{"formula": "monoclinic NbOBr₂Cl", "sg": "C2", "xc": "r²SCAN+rVV10", "ΔE(VB1–VB2) [eV]": 0.11}
{"formula": "hexagonal intermetallic Zr₆MnAl₂", "sg": "P6̄2m", "xc": "r2SCAN", "remark": "With all its spins parallel, the crystal lies 25 meV per spin above this order in r2SCAN, which is far more than in the model. So its spins don't follow the model, and none of these values can be relied on", "⟨μ_spin(Mn)⟩ within atomic spheres [μ_B]": 2.83}
{"formula": "orthorhombic strontium nickel ruthenium germanide (Sr₂NiRu₃Ge₄)", "sg": "C222", "xc": "MACE-MPA-0 (machine-learned potential)", "remark": "doubtful: the cell and its end members may not have kept one structure", "excess enthalpy over a mechanical mixture of I4/mmm SrRu₂Ge₂ and I4/mmm SrNi₂Ge₂ [meV per atom]": 1.289}
{"formula": "tetragonal intermetallic VFe₂Ir", "sg": "P4/mmm", "xc": "r2SCAN", "average V Bader charge [e]": 1.09, "average Fe Bader charge [e]": 0.16, "average Ir Bader charge [e]": -1.42}
{"formula": "UIr2Si2", "sg": "I4/mmm", "xc": "r2SCAN", "K_0 [GPa]": 187}
{"formula": "tetragonal ZnEuAsF", "sg": "P4/nmm", "case": "at 300 K", "xc": "r2SCAN", "a-axis lattice thermal conductivity [W/(m·K)]": 4.5, "κ_L,b [W/(m·K)]": 4.5, "LTC along the c-axis [W/(m·K)]": 3.1}
{"formula": "rhombohedral chromium tin selenide (CrSnSe₃)", "sg": "R3̄", "xc": "r²SCAN+rVV10", "density of states effective mass for electrons [m_0]": 1.1, "effective conduction band density of states (300 K) [cm⁻³]": 2.9e+19, "energy separation to the next conduction band of the same spin [eV]": 0.71, "energy offset to the CBM of the other spin channel [eV]": 0.19, "effective hole mass [m_0]": 1.1, "DOS effective mass m*_DOS (holes) [m_0]": 0.80}
{"formula": "monoclinic intermetallic Sc₃Mg₃In₂", "sg": "Pm", "xc": "r2SCAN", "plasma energy [eV]": 2.83, "root mean square (RMS) electron velocity on the Fermi surface [×10⁵ m/s]": 3.30, "λ × ρ_0 [×10⁻¹⁶ Ω m²]": 23.3, "lowest Drude plasma frequency [eV]": 2.54, "largest principal plasma frequency [eV]": 3.27, "ρ × λ (best axis) [×10⁻¹⁶ Ω m²]": 19.9}
{"formula": "rhombohedral ordered LiTa₀.₁₂₅Nb₀.₈₇₅O₃", "sg": "R3", "case": "F replacing O, site 9b at 0.02 0.67 0.22", "xc": "r²SCAN with HSE06 band edges", "remark": "further charges may be stable", "zero-phonon line for hole capture in charge state 0 [eV]": 4.24, "structural relaxation energy after a defect of charge 0 captures a hole [eV]": 0.79, "average vibrational quantum for hole capture by a center of charge 0 [meV]": 85, "lower bound on the Huang–Rhys factor S for hole capture in charge state 0": 9.2, "classical barrier for nonradiative hole capture in charge state 0 [eV]": 3.77, "peak emission energy E_em for hole capture at charge 0 (if radiative) [eV]": 3.45}
{"formula": "triclinic palladium selenide (Pd₁₃Se₂)", "sg": "P1̄", "xc": "r2SCAN", "number of 4d electrons per palladium atom in filled states": 9.3, "occupied Pd 4d band center relative to the Fermi level [eV]": -2.47, "number of 4p electrons per selenium atom in filled states": 4.0, "occupied Se 4p band center relative to the Fermi level [eV]": -5.63}
{"formula": "tetragonal thallium copper oxide (TlCuO)", "sg": "I4̄m2", "xc": "r2SCAN", "hole effective mass in the ab plane [m_0]": 1.6, "c-axis hole effective mass [m_0]": 3.7}
{"formula": "triclinic C₉H₇FeO₄", "sg": "P1̄", "xc": "r²SCAN+rVV10", "hull distance [meV per atom]": 270, "cohesive energy (E_coh) [eV atom⁻¹]": 5.21, "ρ_calc [g/cm^3]": 1.91}
{"formula": "Re2SeS3", "sg": "P-1", "case": "temperature: 300", "xc": "Boltzmann equation in r²SCAN+rVV10", "Tr(κ_L)/3 at 300 K from DFT (r2SCAN) and the Boltzmann transport equation [W/(m·K)]": 35.58, "mean relative phonon linewidth at 300 K (dispersion-corrected r2SCAN) [%]": 0.3, "wave-like tunneling fraction of the lattice thermal conductivity at 300 K from the Boltzmann transport equation with r2SCAN [%]": 0.40}
{"formula": "monoclinic bismuth titanium tungsten oxide (BiTiWO₆)", "sg": "C2", "xc": "r²SCAN+U", "average Bi Bader charge [e]": 2.11, "average Ti Bader charge [e]": 2.38, "average W Bader charge [e]": 2.87, "average O Bader charge [e]": -1.23}
{"formula": "tetragonal MoKCs₂BrF₅", "sg": "I4mm", "case": "-1.5% biaxial strain in the (001) plane", "xc": "PBEsol", "remark": "without LO-TO splitting", "highest optical phonon frequency at Γ [cm⁻¹]": 481}
{"formula": "PtCoO₂(112̄0) [R3̄m]/SnSe(100) [Pnma] junction", "xc": "r²SCAN+rVV10", "remark": "this method failed a lab check: work of separation", "work of interfacial separation [J/m2]": 1.40}